DFT results

- A15 AuV3: PBEsol+SOC DOS within ~0.2 eV of EF 1.793 states/eV per atom